DFT results

orthorhombic Fe5Ni (Cmmm)
functional: r2SCAN
middle principal plasma frequency normalised by the highest: 0.95
solar absorption efficiency of a flat surface: 36 %
visible light transmittance of a film 10 nm thick: 24 %
plasmonic figure of merit −ε′/ε″ at 633 nm: 0.23
optical reflectivity at a wavelength of 633 nm: 57 %
reflectivity difference ΔR between polarisations at λ = 633 nm: 3 points

tetragonal ScZr2In (P4/mmm)
functional: r2SCAN
middle principal plasma frequency normalised by the highest: 1
solar absorption efficiency of a flat surface: 39 %
visible light transmittance of a film 200 nm thick: 0.00 %
plasmonic figure of merit −ε′/ε″ at 555 nm: 0.31
optical reflectivity at a wavelength of 555 nm: 55 %
reflectivity difference ΔR between polarisations at λ = 555 nm: 2 points

tetragonal Sc4NbOs4Rh (P4/m)
functional: r2SCAN
middle principal plasma frequency normalised by the highest: 0.84
solar absorption efficiency of a flat surface: 45 %
visible light transmittance of a film 10 nm thick: 21 %
plasmonic figure of merit −ε′/ε″ at 633 nm: 0.00
optical reflectivity at a wavelength of 633 nm: 51 %
reflectivity difference ΔR between polarisations at λ = 633 nm: 5 points

orthorhombic CaMg4Ir (Pmma)
functional: r2SCAN
middle principal plasma frequency normalised by the highest: 0.96
solar absorption efficiency of a flat surface: 32 %
visible light transmittance of a film 10 nm thick: 39 %
plasmonic figure of merit −ε′/ε″ at 633 nm: 0.85
optical reflectivity at a wavelength of 633 nm: 66 %
reflectivity difference ΔR between polarisations at λ = 633 nm: 1 points

orthorhombic Ni2Al2GeSi (Pnma)
functional: r2SCAN
middle principal plasma frequency normalised by the highest: 0.84
solar absorption efficiency of a flat surface: 37 %
visible light transmittance of a film 10 nm thick: 45 %
plasmonic figure of merit −ε′/ε″ at 800 nm: 2.30
optical reflectivity at a wavelength of 800 nm: 81 %
reflectivity difference ΔR between polarisations at λ = 800 nm: 1 points

trigonal Y3SnSe2 (P-3m1)
functional: r2SCAN
middle principal plasma frequency normalised by the highest: 1
solar absorption efficiency of a flat surface: 57 %
visible light transmittance of a film 200 nm thick: 0.00 %
plasmonic figure of merit −ε′/ε″ at 555 nm: 0.00
optical reflectivity at a wavelength of 555 nm: 34 %
reflectivity difference ΔR between polarisations at λ = 555 nm: 5 points

orthorhombic HfMoTc (Cmcm)
functional: r²SCAN+rVV10
middle principal plasma frequency normalised by the highest: 0.95
solar absorption efficiency of a flat surface: 36 %
visible light transmittance of a film 10 nm thick: 14 %
plasmonic figure of merit −ε′/ε″ at 633 nm: 0.04
optical reflectivity at a wavelength of 633 nm: 63 %
reflectivity difference ΔR between polarisations at λ = 633 nm: 2 points

Pu2C3-type Th2C3
functional: r2SCAN
middle principal plasma frequency normalised by the highest: 1
solar absorption efficiency of a flat surface: 49 %
visible light transmittance of a film 10 nm thick: 25 %
plasmonic figure of merit −ε′/ε″ at 633 nm: 0.00
optical reflectivity at a wavelength of 633 nm: 44 %
reflectivity difference ΔR between polarisations at λ = 633 nm: 0 points

orthorhombic Sr6Bi3O (Cmc21)
functional: r²SCAN+rVV10
middle principal plasma frequency normalised by the highest: 0.56
solar absorption efficiency of a flat surface: 73 %
visible light transmittance of a film 10 nm thick: 47 %
plasmonic figure of merit −ε′/ε″ at 633 nm: 0.00
optical reflectivity at a wavelength of 633 nm: 31 %
reflectivity difference ΔR between polarisations at λ = 633 nm: 4 points

NdScGe (I4/mmm)
functional: r2SCAN
middle principal plasma frequency normalised by the highest: 1
solar absorption efficiency of a flat surface: 54 %
visible light transmittance of a film 10 nm thick: 29 %
plasmonic figure of merit −ε′/ε″ at 633 nm: 0.00
optical reflectivity at a wavelength of 633 nm: 50 %
reflectivity difference ΔR between polarisations at λ = 633 nm: 11 points